Calculated properties

Formula & Space group & Theory & Unit-cell volume [Å³] & Number of formula units Z \\
\hline
ZnCd2SeTe2 & Imm2 & optB88-vdW & 377.4 & 2 \\